First-principles data

Ru-Co-Ag-Al compound RuCoAg₂Al₆ (P3m1), lattice fixed to that of RuCoCu₂Al₆; HSE12; calculated bandgap: 0.00 eV
Li₂Al₂SiS₆ (Cc); HSE06; electron effective mass m*: 0.42 m_0
a-GeAsTeSe (atomic ratio Ge:As:Te:Se = 23:18:18:41); r2SCAN+rVV10 (remark: a learned potential made the glass; this method failed its lab check; its conductivities tend to be low); Allen-Feldman thermal conductivity at 300 K: 0.137 W/mK; thermal diffusivity (300 K): 0.106 mm²/s
In4S4TeSe (Imm2), +3% shear strain between [010] and [001]; PBEsol (remark: without LO-TO splitting); highest-frequency Γ mode without LO–TO splitting: 337 cm^-1
WOF4 (P-1); PBE+D3 (remark: D3 may have made this false); formation energy: -2.58 eV per atom [experiment: WOF4 (monoclinic, C2/m): formation enthalpy -1394.5 kJ/mol (298 K)]
C13H14BN3O (P1); r2SCAN+rVV10; elastic constant C44: 5.6 GPa; elastic constant C55: 8.1 GPa; elastic constant C66: 4.6 GPa; elastic constant C14: -1.6 GPa; elastic constant C15: -0.6 GPa; elastic constant C16: 0.1 GPa
SrGe2Br5Cl (Cm); HSE06; hole effective mass (harmonic mean over directions): 1.532 m_0
RbK₂CdBr₅ (rubidium potassium cadmium bromide) (I4/mcm); r2SCAN+rVV10; VB1–VB2 splitting: 0.11 eV
Al2(CN2)3 (R-3c), O on N's site; r2SCAN with HSE06 band edges (remark: further charges may be stable); zero-phonon line energy E_ZPL for capture of a hole by the defect with charge 0: 2.85 eV; E_rel (h⁺ capture at q = 0): 2.18 eV; average phonon energy ⟨ħω⟩ for hole trapping at a defect of charge 0: 90 meV; Huang–Rhys factor (lower bound) for hole capture in the 0 charge state: 24.3; classical barrier for nonradiative hole capture in charge state 0: 0.05 eV
Ti2MnRh9 (P4/mmm); r2SCAN; bulk modulus K: 240 GPa
RbThReN₄ (rubidium thorium rhenium nitride) (P2₁/m); r2SCAN; electron effective mass at 19° from [101̄]: 1.1 m_0; electron effective mass along the b axis: 1.1 m_0; electron effective mass at 5° from [101]: 3.6 m_0
beryllium telluride (F4̄3m); HSE06 with spin-orbit coupling where it matters, at 300 K; HSE06 hole DOS mass: 0.64 m_0
C₁₂H₁₆Cl₂N₂Si (P1̄); r2SCAN+rVV10; convex hull distance ΔE_hull: 190 meV per atom; cohesive energy E_c: 4.64 eV per atom; calculated density: 1.48 g/cc
Cs₅RbAu₄I₂ (cesium rubidium gold iodide) (C2/m); HSE06; average nearest-neighbor distance around Cs (CN = 6): 3.786 angstrom; average nearest-neighbor distance around Rb (CN = 6): 3.686 angstrom
La-Nb-Al compound LaNb₂Al₄ (I4/mmm); r2SCAN; intensity reflection coefficient at 450 nm: 56 %; intensity reflection coefficient at 550 nm: 51 %; intensity reflection coefficient at 633 nm: 48 %; intensity reflection coefficient at 650 nm: 49 %
Zn2Ni3As (R-3m); PBEsol; ρ_0 × λ (∥ c): 6.042 10⁻¹⁶ Ω m²; Poisson's ratio ν_H in the Hill approximation: 0.339; speed of sound (longitudinal, polycrystalline): 5.293 km/s; isotropic aggregate V_S: 2.610 km/s; Debye temperature Θ_D from the average sound velocity: 376.7 K
FeNi5 (Cmmm); r2SCAN; V/N: 10.7 Å³/atom
Sn₃Ge₂ (tin germanide) (F222), Al-for-Sn substitution (site 2 of 3), 1 of 18 replaced; r2SCAN+SOC; electronic density of states near the Fermi level (within about 0.4 eV): 0.118 states/eV per atom
hexagonal AuSn(101̄1)/tetragonal SrHBr(001) contact; r2SCAN+rVV10 with HSE06 band edges (remark: this method failed a lab check: a barrier's change between two metals on one substrate); n-SBH: 2.35 eV; p-SBH: 2.42 eV
Hf-Ti-Co-Cu compound HfTiCoCu (F4̄3m); r2SCAN; avg. Bader charge (Hf): 1.36 e; avg. Bader charge (Ti): 1.25 e; avg. Bader charge (Co): -1.41 e; avg. Bader charge (Cu): -1.21 e
tiemannite (mercury selenide), Sc-for-Hg substitution, 1 of 16 replaced; r2SCAN+rVV10 (remark: doubtful); substitutional energy: -2.92 eV
Tl₁₂PoS₅ (C2/m); r2SCAN+rVV10; calculated SOC-corrected band gap: 0.00 eV
Pb2MoO5 (C2/m); r2SCAN; electron polaron level depth (E_CBM − ε_pol): 1.70 eV; stabilization energy due to electron self-trapping: 0.59 eV
VSn₂S₅Se (Cm), sheet, 2-layer stack; MGGAC; net magnetic moment μ: 0.11 μB per atom